Crystal & Space group & Functional & Result \\
\hline
Ag2ScSbO5 & C2/c & r2SCAN+rVV10 & volume of the conventional unit cell (72 atoms) 971.3 Å³; volume per atom 13.49 Å³ \\
EuAu2Ge2 & I4/mmm & r2SCAN & cell volume (Z = 2) 208.2 Å³ \\
GaAlAsSb & R3m, no. 160 & PBEsol & cell volume V (hexagonal axes) 312.0 Å³; number of formula units Z 3 \\
In2GaAl3P6 & P31m & GFN1-xTB (tight binding) & cell volume V 276.6 Å³; number of formula units Z 1 \\
L12 FePd$_3$ & Pm$\bar{3}$m, no. 221 & rev-vdW-DF2 & unit cell volume (Z = 1) 57.56 Å³ \\
ordered Ta$_{0.4}$Nb$_{0.6}$P & Amm2, no. 38 & PBE & unit cell volume (20 atoms) 319.5 Å³ \\
TiReS$_3$Se & P3m1, no. 156 & optB88-vdW & unit-cell volume (6 atoms) 115.5 Å³ \\
Cs$_4$EuBr$_6$ & R$\bar{3}$c, no. 167 & r2SCAN+rVV10 & unit-cell volume (hexagonal axes) 2771 Å³; number of atoms in the cell 66 \\
Cu$_6$MgAl & Fm$\bar{3}$m, no. 225 & mBEEF & cell volume V (32 atoms) 394.7 Å³ \\
alpha-V2O5 & Pmmn & PBE & cell volume V (Z = 2) 186.3 Å³ \\
ScAlN2 & P4/mmm & PBE & volume of the unit cell 40.82 Å³; number of formula units Z 1 \\
Sb$_2$Te$_5$ & C2/m, no. 12 & SCAN+rVV10 & cell volume (Z = 2) 496.4 Å³ \\